DFT results

With r²SCAN, we obtain for KGe3TaO9 (P-6c2) an enthalpy of formation of -2.2 eV atom⁻¹.

Calculations on Zn2AgPd (Fm-3m, #225) with r²SCAN yield an enthalpy of formation of -0.3 eV atom⁻¹.

With r²SCAN+rVV10, we obtain for thallium pertechnetate (TlTcO4) (Pnma, #62) an enthalpy of formation of -1.5 eV atom⁻¹.

Calculations on Hf3Ba5Sb2O15 (Cm, #8) (spin polarization neglected) with r²SCAN yield an enthalpy of formation of -3.1 eV atom⁻¹.

Calculations on Rh3Sr3C2 (P-62m, #189) (spin polarization neglected) with r²SCAN yield an enthalpy of formation of 0.0 eV atom⁻¹.

Calculations on AlCuRu2 (Pmm2, #25) with MACE-MPA-0 (machine-learned potential) yield an enthalpy of formation of -0.1 eV atom⁻¹.

Calculations on CrSeCl (F-43m, #216) with r²SCAN+rVV10 yield an enthalpy of formation of -1.2 eV atom⁻¹.

Calculations on Cd2Pd2Mg (I4/mmm, #139) with GGA-PBEsol yield an enthalpy of formation of -0.5 eV atom⁻¹.